Ba4SiBr4 (C2/m) was studied in hybrid DFT (HSE06), where its total spin moment per formula unit equals 0.00 μB. Cr15Ca16AsO48 (P-1) was studied in r2SCAN+U (remark: the magnetic order is undecided), where its total spin moment per formula unit equals 1.00 μB. Sc5RhPd3Cu (P4/nmm) was studied in DFT (r2SCAN) (remark: the magnetic order is undecided), where its total spin moment per formula unit equals 0.78 μB. Within DFT (r2SCAN), IrCdLi2F8 (Cmmm) is found to have a total spin moment per formula unit of 1.00 μB. Within DFT-PBE, Pd9Cr2Zr (I4/mmm) is found to have a total spin moment per formula unit of 0.00 μB. Within DFT (r2SCAN), TiZrGe2N5 (P3m1) is found to have a total spin moment per formula unit of 0.00 μB. Within r2SCAN+U, NbMnLaCaO6 (Pc) is found to have a total spin moment per formula unit of 0.00 μB. Within r2SCAN+rVV10, ZnBN (P-3m1) is found to have a total spin moment per formula unit of 0.00 μB. PtPdVSi (Pmc21) was studied in WC (remark: another spin order may be lower), where its total spin moment per formula unit equals 1.22 μB. FeNa2Cl4 (Pbam) was studied in r2SCAN+U+rVV10, where its total spin moment per formula unit equals 0.00 μB. Within r2SCANh, SnMgP2 (I-42d) is found to have a total spin moment per formula unit of 0.00 μB. Within DFT (r2SCAN), Ru2MgY2 (C2/c) is found to have a total spin moment per formula unit of 0.83 μB. Within DFT (r2SCAN), TiZrBa2O6 (Fm-3m) is found to have a total spin moment per formula unit of 0.00 μB. FeMnCr2 (P4/mmm) was studied in WC, where its total spin moment per formula unit equals 0.00 μB. GdLiSe2 (R-3m) was studied in DFT-PBEsol (remark: other calculations of this phase find no net moment), where its total spin moment per formula unit equals 7.0 μB. Within DFT (r2SCAN), Mn6La2SrGe6 (I4/mmm) is found to have a total spin moment per formula unit of 0.00 μB.